Calculated properties

GGA-PBEsol gives B2 RhIn a unit cell volume of 32.47 Å³ and a number of atoms in the cell of 2. GGA-PBEsol gives In<sub>3</sub>NAsSb (space group Cm, No. 8) a unit cell volume (12 atoms) of 305.1 Å³. r²SCAN gives CoNiInBi (space group Pmn2<sub>1</sub>, No. 31) a unit cell volume of 143.2 Å³ and a number of atoms in the cell of 8. r2SCAN+rVV10 gives Li<sub>2</sub>Ti<sub>3</sub>Bi<sub>4</sub> (space group P6<sub>3</sub>/mcm, No. 193) a unit cell volume of 397.3 Å³, a number of atoms in the cell of 18 and a volume per atom of 22.07 Å³. r²SCAN gives MgCu<sub>2</sub>Zn<sub>4</sub> (space group I4/mmm, No. 139) a unit cell volume (Z = 2) of 198.7 Å³. r²SCAN gives YAgTi<sub>2</sub>O<sub>6</sub> (space group Pmn2<sub>1</sub>, No. 31) a unit cell volume (Z = 2) of 225.0 Å³. r²SCAN gives Pt<sub>7</sub>Al (space group Fm-3m, No. 225) a unit cell volume of 481.9 Å³ and a number of formula units Z of 4. r²SCAN gives Pd<sub>3</sub>CuGa<sub>2</sub> (space group P4/mmm, No. 123) a unit cell volume (Z = 1) of 84.08 Å³ and a volume per atom of 14.01 Å³. GGA-PBEsol gives SrY<sub>2</sub>F<sub>8</sub> (space group C2, No. 5) a unit cell volume (22 atoms) of 280.8 Å³. HSE predicts that Bi4Al3GaO12 (space group P-1, #2) has a unit cell volume (20 atoms) of 219.5 Å³ and a volume per atom of 10.97 Å³. r²SCAN gives Zr2WNi (space group P4/mmm) a unit cell volume of 70.40 Å³ and a number of atoms in the cell of 4. r²SCAN gives MnBe2 (space group P63/mmc) a unit cell volume of 112.2 Å³ and a number of formula units Z of 4. PET-OMAD-S (machine-learned potential) predicts that TiVC (space group Cm, No. 8) has a unit cell volume (Z = 6) of 208.0 Å³ and a volume per atom of 11.55 Å³. vdW-DF-cx predicts that La<sub>2</sub>CH<sub>2</sub> (space group I-4m2, No. 119) has a unit cell volume (10 atoms) of 252.9 Å³. GGA-PBEsol gives Ca2Au6Sb (space group P-3m1) a unit cell volume (9 atoms) of 190.7 Å³. PET-MAD-S 1.6 (machine-learned potential) predicts that BiAgBaS3 (space group P2_1/m) has a unit cell volume of 317.4 Å³, a number of atoms in the cell of 12 and a volume per atom of 26.45 Å³. r²SCAN gives Rb2NaGdCl6 (space group P21/c) a unit cell volume of 602.2 Å³ and a number of formula units Z of 2. r²SCAN predicts that calcium difluoride (space group Fm-3m, No. 225) has a unit cell volume of 160.9 Å³ and a number of formula units Z of 4. PET-OMat-S (machine-learned potential) predicts that Ni<sub>4</sub>GeSi<sub>3</sub> (space group Pm, No. 6) has a unit cell volume of 99.95 Å³ and a number of formula units Z of 1. GGA-PBEsol gives ordered In<sub>0.5</sub>Ga<sub>0.5</sub>N (space group Cm, No. 8) a unit cell volume of 318.4 Å³, a number of atoms in the cell of 24 and a volume per atom of 13.27 Å³. r2SCAN+rVV10 predicts that TlTbMgBr<sub>6</sub> (space group P-31c, No. 163) has a unit cell volume (Z = 2) of 607.0 Å³. r2SCANh predicts that Ca<sub>2</sub>LaH<sub>7</sub> (space group R3m, No. 160) has a unit cell volume (hexagonal axes) of 380.7 Å³, a number of formula units Z of 3 and a volume per atom of 12.69 Å³. r²SCAN gives Ta<sub>6</sub>CrPt (space group I4/mmm, No. 139) a unit cell volume (16 atoms) of 269.6 Å³. r²SCAN gives Mg<sub>2</sub>Zn<sub>2</sub>S<sub>3</sub>Te (space group R3m, No. 160) a unit cell volume (hexagonal axes) of 560.6 Å³ and a number of formula units Z of 3.